Formula  Symmetry  Theory  Remark  Wulff area fraction of the main facet family [%]
C3TaTi5  C2/m  DFT-r2SCAN  48% if the elements aren't told apart  25